DyPtSb in F-43m was studied in r2SCAN, where its total (electronic + ionic) dielectric constant equals 19.4. Within r2SCAN, Ta3NbMn2 in P4/mmm is found to have a R(450 nm) of 56 %, a R(550 nm) of 57 %, a R(633 nm) of 57 % and a R(650 nm) of 58 %. SrPd5Te2 in Immm was studied in r2SCAN, where its imaginary dielectric function ε2 (interband only) at 3 eV equals 7.4 and its imaginary dielectric function ε2 (interband only) at 5 eV equals 5.7. ZrGa7 in Fm-3m was studied in LDA, where its E_form equals -0.21 eV atom⁻¹. Within r2SCAN, MgHfAu2 in P4/mmm is found to have a modulus of the Hf atomic spin moment with SO coupling of 0.32 μB and a total spin moment M_spin with spin–orbit coupling (SOC) of 0.56 μB per formula unit. Within HSE06+SOC, InGa2As3 in Cc is found to have a Seebeck coefficient S of the undoped material at 600 K of -576 μV K⁻¹ and a Seebeck coefficient S of the undoped material at 900 K of -371 μV K⁻¹. silver orthophosphate in Pmn2_1 was studied in r2SCAN, where its mean Ag on-site force constant equals 58 N/m, its mean P on-site force constant equals 896 N/m and its mean O on-site force constant equals 294 N/m. Fe4OF7 in Cmc2_1 was studied in r2SCAN+U, where its O local moment equals 0.12 μB. MnSe2O5 in C2/c was studied in r2SCAN+U, where its TN equals 7.1 K, its molecular-field ordering temperature equals 11 K, its Curie-Weiss temperature θCW equals -9.0 K, its magnon band width equals 1.3 meV, its highest magnon speed equals 0.87 km s⁻¹ and its velocity of the slowest spin waves equals 0.12 km s⁻¹. PbGaNpO5 in C2/c was studied in r2SCAN, where its effective density of states in the valence band at room temperature equals 3.1e+20 cm^-3, its spacing between the uppermost valence band and the next one of like spin equals 0.10 eV and its depth of the opposite-spin valence-band top below the VBM equals 1.51 eV. Within r2SCAN+rVV10, CrAl15Sb12As4 in R3m is found to have a largest atomic magnetic moment of 3.23 μB, a spontaneous magnetization of 0.00 T and an energy gain of the FM state over the most stable alternative spin configuration of -8 meV per magnetic atom. Within r2SCAN, Rb3RhF6 in C2/m is found to have a shortest Rh–F bond length of 1.99 Å and a shortest Rb–F bond length of 2.66 Å. A fluorine atom occupying a sulfur lattice site in Sr2Bi2O2S3 in C2/m (on the 4i (0.37, 0, 0.29) site) was studied in HSE06, where its (+1/−1) transition level above the valence band equals 1.43 eV and its (+1/−1) transition level below the conduction band equals 0.65 eV. ScZnGaSn in Pmmm was studied in r2SCAN, where its average Bader volume of Sc equals 11.8 Å3, its average Bader volume of Zn equals 17.5 Å3, its average Bader volume of Ga equals 20.5 Å3 and its average Bader volume of Sn equals 25.1 Å3. Sc2Zn3Ga3 in Pmmm was studied in r2SCAN, where its unscreened plasma energy of the conduction electrons equals 5.64 eV, its minimum unscreened plasma energy over polarizations equals 5.56 eV, its lowest volume plasmon energy Ep equals 14.22 eV, its solar absorptivity of the opaque material equals 37 %, its luminous transmittance of a 10 nm thick film equals 14 % and its width of the hyperbolic region equals 0.00 eV. MnFeCoPd in I-4m2 was studied in LDA (remark: not the ground state), where its density of states N(E) averaged over approximately EF ± 0.2 eV equals 1.477 states/eV per atom, its mean Fermi velocity ⟨vF⟩ equals 2.377 10⁵ m/s, its spin polarization near the Fermi level equals 36.97 % and its largest local spin magnetic moment μ_spin equals 2.196 μB.